First-principles data

- ordered Mg<sub>0.125</sub>Zn<sub>0.875</sub>Se [F-43m], selenium-on-zinc antisite defect (Se<sub>Zn</sub>), site 4b at 0.5 0.5 0.5: r²SCAN with HSE06 band edges transition level above valence band (+2/+1) 0.27 eV, transition level below conduction band (+2/+1) 2.22 eV, transition level above valence band (+1/0) 0.70 eV, transition level below conduction band (+1/0) 1.79 eV, transition level above valence band (0/-1) 1.95 eV, transition level below conduction band (0/-1) 0.54 eV
- a-La<sub>40</sub>O<sub>60</sub> (at.%), interstitial magnesium (Mg<sub>i</sub>), mean over sites: HSE06 (remark: this method failed its lab check; a learned potential made the glass) transition level above valence band (+2/+1) 4.00 eV, transition level below conduction band (+2/+1) 0.75 eV, transition level above valence band (+1/0) 4.27 eV, transition level below conduction band (+1/0) 0.47 eV, transition level above valence band (+2/0) 4.13 eV, transition level below conduction band (+2/0) 0.61 eV
- C (carbon) [Fd-3m], substitutional sodium (Na<sub>C</sub>): r²SCAN with HSE06 band edges transition level above valence band (+2/+1) 0.11 eV, transition level below conduction band (+2/+1) 5.19 eV, transition level above valence band (+1/0) 1.60 eV, transition level below conduction band (+1/0) 3.70 eV, transition level above valence band (0/-1) 3.40 eV, transition level below conduction band (0/-1) 1.90 eV
- BiSnSbO<sub>6</sub> [P-31c], antimony vacancy (V<sub>Sb</sub>): r²SCAN with HSE06 band edges transition level above valence band (0/-2) 0.95 eV, transition level below conduction band (0/-2) 2.49 eV, transition level above valence band (-2/-3) 1.17 eV, transition level below conduction band (-2/-3) 2.28 eV, transition level above valence band (-3/-5) 1.46 eV, transition level below conduction band (-3/-5) 1.98 eV